DFT results

α-As2Te3 (space group C2/m), Ni on As's site, site 4i at 0.29 0 0.86 | r²SCAN+rVV10 with HSE06 band edges | number of unpaired electrons in the +1 charge state 0.00 | number of unpaired electrons in the 0 charge state 1 | number of unpaired electrons in the -1 charge state 2
4M-yttrium fluoroselenide, Yᵢ center | r²SCAN with HSE06 band edges | number of unpaired electrons in the +3 charge state 0.00 | number of unpaired electrons in the +2 charge state 1 | number of unpaired electrons in the +1 charge state 2 | number of unpaired electrons in the -2 charge state 1
post-perovskite magnesium metagermanate, Mg_Ge center | r²SCAN with HSE06 band edges (remark: further charges may be stable) | number of unpaired electrons in the -1 charge state 1 | number of unpaired electrons in the -2 charge state 0.00
I-copper tungsten sulfide, Wᵢ center | r²SCAN+rVV10 with HSE06 band edges | number of unpaired electrons in the +2 charge state 2 | number of unpaired electrons in the 0 charge state 0.00 | number of unpaired electrons in the -1 charge state 1
WSeS (tungsten sulfoselenide) (space group P6̄m2), S_W center, 1d (1/3, 2/3, z) with z = 0.5 | r²SCAN+rVV10 with HSE06 band edges | number of unpaired electrons in the 0 charge state 0.00 | number of unpaired electrons in the -1 charge state 1
Ag₂SnTeS₂ (space group Imm2), Ag_Sn center | r²SCAN+rVV10 with HSE06 band edges (remark: further charges may be stable) | number of unpaired electrons in the 0 charge state 3 | number of unpaired electrons in the -1 charge state 2 | number of unpaired electrons in the -2 charge state 1
ordered Cd₀.₅Zn₀.₅O (space group Pna2₁), V_Cd center | r²SCAN with HSE06 band edges | number of unpaired electrons in the +1 charge state 1 | number of unpaired electrons in the 0 charge state 0.00 | number of unpaired electrons in the -1 charge state 1 | number of unpaired electrons in the -2 charge state 0.00
B-type scandium(III) oxide (space group C2/m), Al_Sc center, Wyckoff position 4i (0.47, 0, 0.18) | r²SCAN with HSE06 band edges | number of unpaired electrons in the +1 charge state 1 | number of unpaired electrons in the 0 charge state 0.00
In8As7P (space group F-43m), As on In's site, site 16e at 0.13 0.13 0.13 | r²SCAN+rVV10 with HSE06 band edges (remark: further charges may be stable) | number of unpaired electrons in the +1 charge state 1 | number of unpaired electrons in the 0 charge state 0.00
chalcopyrite copper aluminum sulfide, N_S center | r²SCAN with HSE06 band edges | number of unpaired electrons in the 0 charge state 1 | number of unpaired electrons in the -1 charge state 0.00
Sr₃Sc₂O₆ (space group I4/mmm), Mg_Sc center | r²SCAN with HSE06 band edges | number of unpaired electrons in the +1 charge state 0.00 | number of unpaired electrons in the 0 charge state 1 | number of unpaired electrons in the -1 charge state 0.00
Ir₂S₃ (iridium sesquisulfide) (space group Pbcn), Hᵢ center | r²SCAN with HSE06 band edges (remark: further charges may be stable) | number of unpaired electrons in the +1 charge state 0.00 | number of unpaired electrons in the 0 charge state 1
BaTi₄O₉ (barium tetratitanate) (space group Pmmn), Baᵢ center | r²SCAN with HSE06 band edges (remark: further charges may be stable) | number of unpaired electrons in the +2 charge state 0.00 | number of unpaired electrons in the +1 charge state 1
CdZn₂Te₃ (space group Cc), Znᵢ center | r²SCAN+rVV10 with HSE06 band edges | number of unpaired electrons in the +2 charge state 0.00 | number of unpaired electrons in the +1 charge state 1 | number of unpaired electrons in the 0 charge state 0.00
Zn₂GeSiP₄ (space group I4̄), V_Si center | r²SCAN with HSE06 band edges | number of unpaired electrons in the +2 charge state 0.00 | number of unpaired electrons in the +1 charge state 1 | number of unpaired electrons in the 0 charge state 0.00 | number of unpaired electrons in the -2 charge state 0.00 | number of unpaired electrons in the -3 charge state 1
Pb₆B₁₀O₂₁ (space group P1̄), Cl_O center, Wyckoff position 2i (0.45, 0.78, 0.47) | r²SCAN with HSE06 band edges (remark: further charges may be stable) | number of unpaired electrons in the +1 charge state 0.00 | number of unpaired electrons in the 0 charge state 1 | number of unpaired electrons in the -1 charge state 0.00
BaZn2(PO4)2 (space group P21/c), Ba vacancy | r²SCAN with HSE06 band edges (remark: further charges may be stable) | number of unpaired electrons in the -1 charge state 1 | number of unpaired electrons in the -2 charge state 0.00
Ba₃SrTi₄O₁₂ (space group I4mm), V_O center, 8c site (0.25, 0.25, 0.48) | r²SCAN with HSE06 band edges (remark: further charges may be stable; By its imaginary polar vibration the perfect crystal would distort at 0 K, and these numbers are for the undistorted form) | number of unpaired electrons in the +2 charge state 0.00 | number of unpaired electrons in the +1 charge state 1
xenotime-type scandium arsenate, Mo_As center | r²SCAN with HSE06 band edges | number of unpaired electrons in the +1 charge state 0.00 | number of unpaired electrons in the 0 charge state 1 | number of unpaired electrons in the -1 charge state 0.00 | number of unpaired electrons in the -2 charge state 1 | number of unpaired electrons in the -3 charge state 2
alpha-Al2O3 (space group R-3c), La on Al's site | r²SCAN with HSE06 band edges | number of unpaired electrons in the +1 charge state 1 | number of unpaired electrons in the 0 charge state 0.00
Cu₆NbVTe₈ (space group P4̄2m), Nb_Cu center, 2e Wyckoff site, (x, y, z) = (0.5, 0, 0) | r²SCAN+rVV10 with HSE06 band edges (remark: further charges may be stable) | number of unpaired electrons in the +1 charge state 1 | number of unpaired electrons in the 0 charge state 2 | number of unpaired electrons in the -1 charge state 1
CaGe(BO3)2 (space group R-3), Li on Ca's site | r²SCAN with HSE06 band edges (remark: further charges may be stable) | number of unpaired electrons in the 0 charge state 1 | number of unpaired electrons in the -1 charge state 0.00
fergusonite YNbO4 (space group C2/c), Nb vacancy | r²SCAN with HSE06 band edges | number of unpaired electrons in the +3 charge state 0.00 | number of unpaired electrons in the +2 charge state 1 | number of unpaired electrons in the 0 charge state 1 | number of unpaired electrons in the -1 charge state 0.00 | number of unpaired electrons in the -2 charge state 1 | number of unpaired electrons in the -3 charge state 0.00
K₂LiAlH₆ (space group R3̄m), Alᵢ center | r²SCAN with HSE06 band edges (remark: further charges may be stable) | number of unpaired electrons in the +3 charge state 0.00 | number of unpaired electrons in the +1 charge state 0.00 | number of unpaired electrons in the 0 charge state 1 | number of unpaired electrons in the -1 charge state 0.00